Calculations on trigonal BiGeSbO$_6$ (P$\bar{3}$1c, no. 163) with r2SCAN shifted to the HSE06 gap + spin-orbit coupling yield a threshold energy for direct absorption of 1 per micrometer of 3.57 eV, a theoretical absorption edge offset above E$_g$ of 0.34 eV, a threshold energy for direct absorption of 10 per micrometer of 3.98 eV, an α at 589 nm (direct transitions only) of 0.00 per μm and a η$_{max}$ of an ideal 0.5 μm thick solar cell (direct transitions only) of 0.8 %.
Calculations on orthorhombic C$_4$H$_{10}$N$_2$O$_2$ (Pnma, no. 62) with r2SCAN+rVV10 shifted to the HSE06 gap yield a threshold energy for direct absorption of 1 per micrometer of 6.42 eV, a theoretical absorption edge offset above E$_g$ of 0.30 eV, a threshold energy for direct absorption of 10 per micrometer of 6.78 eV, an α at 589 nm (direct transitions only) of 0.00 per μm and a η$_{max}$ of an ideal 0.5 μm thick solar cell (direct transitions only) of 0.0 %.
With r2SCAN+rVV10 shifted to the HSE06 gap, we obtain for tetragonal CuGaBr$_4$ (P$\bar{4}$2c, no. 112) a threshold energy for direct absorption of 1 per micrometer of 3.37 eV, a theoretical absorption edge offset above E$_g$ of 0.06 eV, a threshold energy for direct absorption of 10 per micrometer of 3.93 eV, an α at 589 nm (direct transitions only) of 0.00 per μm and a η$_{max}$ of an ideal 0.5 μm thick solar cell (direct transitions only) of 1.9 %.
Calculations on B2SeS2 (I41md) with r2SCAN shifted to the HSE06 gap yield a threshold energy for direct absorption of 1 per micrometer of 3.70 eV, a theoretical absorption edge offset above E$_g$ of 0.70 eV, a threshold energy for direct absorption of 10 per micrometer of 4.23 eV, an α at 589 nm (direct transitions only) of 0.00 per μm and a η$_{max}$ of an ideal 0.5 μm thick solar cell (direct transitions only) of 1.2 %.